When hexagonal MnTe (0001)/rhombohedral Ga2O3 (0001) is calculated with r2SCAN+rVV10 with HSE06 band edges, the valence offset (film less substrate) is 1.13 eV and the conduction offset (film less substrate) is -2.44 eV.
When cubic CsBr (110)/cubic BaSnO3 (110), coincidence cell 4 is calculated with r2SCAN+rVV10 with HSE06 band edges, the valence offset (film less substrate) is 0.355 eV and the conduction offset (film less substrate) is 3.34 eV.
When cubic Ca2Nb2O7 (110)/cubic PbS (110) is calculated with r2SCAN+rVV10 with HSE06 band edges, the valence offset (film less substrate) is -2.43 eV.
We ran r2SCAN+rVV10 with dielectric-dependent hybrid r2SCAN band edges on cubic InAs (100)/tetragonal MgGeAs2 (001) (remark: not checked against measurements) and found that its valence offset (film less substrate) is 0.24 eV and its conduction offset (film less substrate) is -1.16 eV.